Reported measurements

formula, source, Sommerfeld coefficient [mJ/(mol K²)]
Ta, experimental, 6.4
Mo (enriched isotope Mo-100), experimental, 1.75
Nb0.056Mo0.209Re0.294Ru0.344Rh0.097 (hcp), experimental, 3.32
Os (hex), experimental, 2.4
"LaRu2Si2 (I4/mmm, ThCr2Si2 type)", experimental, 6.5
"V3Ga (Pm-3n, A15)", experimental, 96
Nb3Sn, experimental, 44
Lu, experimental, 8.19